First-principles data

| crystal | space group | method | volume [Å³ per atom] |
|---|---|---|---|
| Al5PAs3Sb | Imm2 | PET-OMAD-S (machine-learned potential) | 23 |